Simulation summary

crystal & space group & functional & result \\
\hline
Zn4Cd6SeSTe8 & P1, triclinic & Stillinger-Weber (force field) & unit cell volume 600.3 Å³; number of atoms in the cell 20 \\
Nb2RuFe & P4/mmm & DFT (PBE) & unit cell volume (4 atoms) 61.08 Å³ \\